Calculated properties

| compound | space group | case | method | dopant defect formation energy with E_F at the centre of the gap [eV] |
|---|---|---|---|---|
| Ta2O5 | I-4, #82 | point defect Zr_Ta | the study of a defect (r2SCAN, against HSE06's band edges) | 0.78 |